- C15b Laves phase CaMgNi4: GGA-PBEsol electronic density of states near the Fermi level (within about 0.2 eV) 1.069 states/eV per atom
- WSi2(110) with a Ru(0001) overlayer: r²SCAN+rVV10 (remark: this method failed its lab check) work of separation W_sep 5.47 J m⁻², work of adhesion (lesser of the work of separation and twice the metal surface energy) 5.47 J m⁻², angle of contact 47 degrees
- ordered Cs0.5Li0.5CuBr2 (I222), under uniaxial strain of -0.5% in the [100] direction: r²SCAN lowest zone-centre optic mode frequency (negative when imaginary) 13.34 cm-1, average electronic part of the relative permittivity 3.018, long-wavelength index of refraction (isotropic average) 1.737
- ordered Mg2.5Cd2.5Y (Pmmm), periodic 1/1 multilayer: vdW-DF-cx (remark: doubtful: it includes the strain energy of another functional's geometry) E_form -0.19 eV per atom
- HgZn3S4 (Cm): HSE06 (remark: without LO-TO splitting) maximum zone-center phonon frequency (no LO-TO splitting) 328 cm-1
- RbCoInF6 (C2/c): r²SCAN+U calculated lowest direct bandgap 2.80 eV
- Ce3Sc4N8 (R-3m): r²SCAN cell volume per atom 14.0 Å3/atom
- Ti2CuPt2 (Fmm2): r²SCAN electronic density of states near the Fermi level (within about 0.4 eV) 0.845 states/eV per atom
- AlP(110)/CuCl(110): r²SCAN+rVV10 with dielectric-dependent hybrid r²SCAN band edges (remark: this method missed its lab check) VBO (AlP − CuCl) 0.47 eV, CBO (AlP − CuCl) -0.02 eV
- AgCu2SbS4 (I-42m): r²SCAN+rVV10 elastic shear modulus 20 GPa, elastic modulus 56 GPa
- Hf3Ge2 on CdS(10-10): r²SCAN interfacial energy -0.34 J m⁻²
- InS (Cmcm): GGA-PBEsol electronic density of states near the Fermi level (within about 0.4 eV) 0.333 states/eV per atom
- a-O-Ti (33.3 at.% Ti, balance O), ruthenium-for-titanium substitution, site average: r²SCAN (remark: the same calculation in HSE06 failed its lab check; a learned potential made the glass) transition level ε(+/2+) measured from the VBM 0.76 eV, transition level ε(0/+) measured from the VBM 1.54 eV, transition level ε(-/0) measured from the VBM 2.08 eV, transition level ε(2-/-) measured from the VBM 2.55 eV
- ScCu2Zn (P4/mmm): BEEF-vdW electronic density of states near the Fermi level (within about 0.2 eV) 0.555 states/eV per atom, mean Fermi speed 4.949 10⁵ m/s
- a-O-Al (40 at.% Al, balance O), hafnium-for-aluminum substitution, site average: HSE06 (remark: this method missed its lab check; a learned potential made the glass; only 1 of 6 sites gave a value) ε_vert(+1→0) − E_VBM 5.78 eV, vertical trap depth below the conduction band edge for q = +1 → 0 -0.11 eV, ε_vert(0→-1) − E_VBM 5.89 eV, vertical trap depth below the conduction band edge for q = 0 → -1 -0.58 eV
- SrMg2Sb0.476As1.524 (P-3m1), random solid solution: r²SCAN+rVV10 E_form -1.09 eV per atom